First-principles data

monoclinic potassium lanthanum neptunium sulfide (K<sub>2</sub>LaNpS<sub>4</sub>) [#10] was studied in r2SCAN+rVV10, where its energy above the convex hull equals 1 meV/atom, its E<sub>coh</sub> per atom equals 4.98 eV/atom, its calculated density equals 4.33 g/cm^3 and its formation energy with SOC equals -2.026 eV/atom.

monoclinic NiAsO<sub>4</sub>·H<sub>2</sub>O [#15] was studied in r2SCAN+U, where its net spin moment equals 0.0 Bohr magnetons per atom.

monoclinic RhGeS<sub>3</sub> [#11] was studied in r2SCAN+rVV10, where its average QTAIM atomic volume of Rh equals 13.8 Å³, its average QTAIM atomic volume of Ge equals 13.4 Å³ and its average QTAIM atomic volume of S equals 21.5 Å³.

Within r2SCAN+rVV10 and r2SCAN, tetragonal strontium lanthanum telluride (SrLa<sub>2</sub>Te<sub>4</sub>) [#122] is found to have an electron Fröhlich coupling constant of 1.05, a polaron binding energy E<sub>pol</sub> (electron) of 21 meV, a polaron mass for electrons of 0.60 m_e, a Fröhlich coupling constant α for holes of 1.38, a polaron binding energy E<sub>p</sub> (holes) of 27 meV and an effective mass of the hole polaron of 1.1 m_e.

tetragonal W-Al compound W<sub>2</sub>Al [#139] (in the unit cell of V<sub>2</sub>Al) was studied in HSE06, where its lowest zone-center optical phonon frequency (negative if imaginary) equals 162.3 cm⁻¹.

Within r2SCAN+rVV10, monoclinic cesium actinium plutonium sulfide (Cs<sub>3</sub>AcPu<sub>2</sub>S<sub>6</sub>) [#12] is found to have an electron effective mass along the a axis of 31 m_e.

melt-quenched amorphous tantalum lanthanum oxide (La/(Ta+La) = 0.33) was studied in r2SCAN+rVV10 (remark: a learned potential made the glass; this method failed its lab check; its conductivities tend to be low), where its AF thermal conductivity at 300 K equals 0.643 W/m·K and its D<sub>th</sub> at 300 K equals 0.297 mm²/s.

orthorhombic Ca-Sc-Ni-Al compound CaScNi<sub>2</sub>Al<sub>4</sub> [#38] was studied in GGA-PBEsol, where its lowest zone-center optical phonon frequency (negative if imaginary) equals 145.5 cm⁻¹, its dimensionless electron–phonon coupling λ<sub>el</sub>-ph equals 0.310 and its mean free path of electrons at 300 K equals 6.749 nm.

CaNi3As2 [C2/m] was studied in r²SCAN, where its orbital-resolved DOS at E<sub>F</sub> for Ca 3d (eV⁻¹ per Ca atom) equals 0.22, its orbital-resolved DOS at E<sub>F</sub> for Ni 3d (eV⁻¹ per Ni atom) equals 0.67, its orbital-resolved DOS at E<sub>F</sub> for As 4s (eV⁻¹ per As atom) equals 0.023 and its orbital-resolved DOS at E<sub>F</sub> for As 4p (eV⁻¹ per As atom) equals 0.36.

monoclinic ZnTiSb<sub>2</sub>O<sub>6</sub> [#6] was studied in r²SCAN, where its energy offset between the first and second valence bands equals 0.00 eV.

Y2PtAl6Ge4 [R-3m] was studied in r²SCAN, where its CIELAB lightness L* equals 77, its CIELAB a* equals 0.00, its b* coordinate in CIELAB colour space equals 8 and its C* value in CIELAB color space equals 8.

UGa₂BaBr₈ [P2/m, #10] was studied in r2SCAN+U, where its CBM effective mass equals 20.00 m_e.

orthorhombic neodymium titanium oxide (Nd<sub>2</sub>TiO<sub>5</sub>) [#62] was studied in r²SCAN (remark: without LO-TO splitting), where its highest phonon wavenumber at q = 0 (without LO–TO splitting) equals 846 cm⁻¹.

Within rMS-RPBEl, a neutral La vacancy (14-fold site) in La3Pt2Pd2Ge4 [Immm] (33-atom cell) is found to have a density of electronic states g(E) within roughly 0.4 eV on either side of the Fermi level of 0.626 states/eV per atom.

Within r²SCAN, trigonal Ba<sub>3</sub>Si<sub>6</sub>O<sub>9</sub>N<sub>4</sub> [#143] is found to have a refractive index for light polarized perpendicular to the c axis of 1.774 and a n (E ∥ c) of 1.754.

Within r²SCAN, Sc12Co6Bi [Im-3] is found to have an average QTAIM atomic volume of Sc of 13.8 Å³, an average QTAIM atomic volume of Co of 24.1 Å³ and an average QTAIM atomic volume of Bi of 42.7 Å³.

double perovskite Ba<sub>2</sub>LuRuO<sub>6</sub> (T = 600 K) was studied in r²SCAN, where its median phonon mean free path for heat conduction equals 12 nm, its v<sub>median</sub> of heat-carrying phonons equals 2.8 km/s and its median lifetime of heat-carrying phonons equals 5.4 ps.

Within r2SCAN+U shifted to the HSE06 gap, rhombohedral AcCr<sub>3</sub>(BO<sub>3</sub>)<sub>4</sub> [#155] is found to have a direct absorption onset at α = 1 μm⁻¹ of 5.03 eV, a calculated energy difference ΔE (absorption onset minus band gap) of 0.15 eV, a direct absorption onset at α = 10 μm⁻¹ of 5.39 eV, an absorption coefficient at 589 nm from direct transitions of 0.00 per μm and a photovoltaic efficiency limit of a 0.5 μm film from direct optical transitions of 0.0 %.

monoclinic platinum vanadium sulfide (Pt<sub>2</sub>VS<sub>6</sub>) [#12] was studied in r2SCAN-L, where its net spin moment equals 0.1 Bohr magnetons per atom.

B2 CdO was studied in r²SCAN, where its orbital-resolved DOS at E<sub>F</sub> for Cd 4d (eV⁻¹ per Cd atom) equals 0.005 and its orbital-resolved DOS at E<sub>F</sub> for O 2p (eV⁻¹ per O atom) equals 0.11.

monoclinic rubidium cerium plutonium telluride (Rb<sub>3</sub>CePu<sub>2</sub>Te<sub>6</sub>) [#12] was studied in r2SCAN+rVV10, where its average QTAIM atomic volume of Rb equals 30.0 Å³, its average QTAIM atomic volume of Ce equals 23.1 Å³, its average QTAIM atomic volume of Pu equals 23.8 Å³ and its average QTAIM atomic volume of Te equals 51.1 Å³.

Within r2SCAN+U, trigonal magnesium nickel manganese fluoride (MgNiMnF<sub>6</sub>) [#163] is found to have a net magnetization of 0.33 T.

monoclinic calcium bismuth indium oxide (Ca<sub>2</sub>BiInO<sub>6</sub>) [#14] was studied in r²SCAN, where its electron Fröhlich coupling constant equals 2.05, its polaron binding energy E<sub>pol</sub> (electron) equals 106 meV, its polaron mass for electrons equals 0.75 m_e and its effective longitudinal optical phonon frequency equals 50 meV.

Ba2TeS [R-3m] was studied in HSE06, where its calculated min. direct gap equals 2.72 eV, its calculated band gap with SOC equals 2.10 eV, its calculated density equals 4.75 g/cm^3 and its formation energy ΔE<sub>cp</sub> relative to the most competing phases equals 32 meV/atom.